Calculated properties

r2SCAN gives Al3CoSn2Y3 (space group No. 189) a ρλ along the worst axis of 30.6 ×10⁻¹⁶ Ω m².
r2SCAN predicts that Ga5Mg4Zn2 (space group No. 10) has a ρλ along the worst axis of 11.8 ×10⁻¹⁶ Ω m².
r2SCAN gives La2Sn2Zn (space group No. 12) a ρλ along the worst axis of 109 ×10⁻¹⁶ Ω m².
r2SCAN predicts that Y5InSn2 (space group I4/mcm) has a ρλ along the worst axis of 57.2 ×10⁻¹⁶ Ω m².
r2SCAN gives Ga5IrU (space group No. 123) a ρλ along the worst axis of 125 ×10⁻¹⁶ Ω m².
r2SCAN predicts that NdPdTl (space group No. 189) has a ρλ along the worst axis of 28.2 ×10⁻¹⁶ Ω m².
r2SCAN gives CMn12N3Zn4 (space group No. 123) a ρλ along the worst axis of 76.4 ×10⁻¹⁶ Ω m² and a current spin polarization of -12 %.
r2SCAN+rVV10 predicts that Te3Y4Zn (space group No. 65) has a ρλ along the worst axis of 46.1 ×10⁻¹⁶ Ω m².
r2SCAN predicts that Be8Mo3Re (space group No. 156) has a ρλ along the worst axis of 19.8 ×10⁻¹⁶ Ω m².
r2SCAN predicts that NbPd5Cu2 (space group I4/mmm) has a ρλ along the worst axis of 23.4 ×10⁻¹⁶ Ω m².
r2SCAN gives Cu3Ga4ScY2 (space group No. 115) a ρλ along the worst axis of 64.4 ×10⁻¹⁶ Ω m².
r2SCAN+rVV10 gives La5SiTe4 (space group I4/m) a ρλ along the worst axis of 22.1 ×10⁻¹⁶ Ω m².
r2SCAN predicts that Ba2AgGe3 (space group Fmmm) has a ρλ along the worst axis of 210 ×10⁻¹⁶ Ω m².
r2SCAN gives AsCTi3 (space group No. 63) a ρλ along the worst axis of 29.2 ×10⁻¹⁶ Ω m².
r2SCAN predicts that MgY5 (space group No. 12) has a ρλ along the worst axis of 38.4 ×10⁻¹⁶ Ω m².
r2SCAN gives Hf5Mn4Pd (space group No. 123) a ρλ along the worst axis of 211 ×10⁻¹⁶ Ω m².
r2SCAN+rVV10 gives Bi2La6PTe3 (space group No. 12) a ρλ along the worst axis of 54.3 ×10⁻¹⁶ Ω m².
r2SCAN predicts that Au2Ca2Ga (space group No. 12) has a ρλ along the worst axis of 29.3 ×10⁻¹⁶ Ω m².
r2SCAN predicts that Ta2Te4Ti (space group No. 12) has a ρλ along the worst axis of 86.2 ×10⁻¹⁶ Ω m².
r2SCAN predicts that Y3FeAl3Ge2 (space group P-62m) has a ρλ along the worst axis of 998 ×10⁻¹⁶ Ω m².
r2SCAN gives IrMg5Pt4 (space group No. 123) a ρλ along the worst axis of 20.3 ×10⁻¹⁶ Ω m².
r2SCAN gives Sr3InGa3 (space group C2/m) a ρλ along the worst axis of 51.6 ×10⁻¹⁶ Ω m².
r2SCAN+rVV10 gives Ba4BiI3 (space group No. 13) a ρλ along the worst axis of 39.2 ×10⁻¹⁶ Ω m².
r2SCAN gives NbAl (space group P4/mmm) a ρλ along the worst axis of 11.5 ×10⁻¹⁶ Ω m².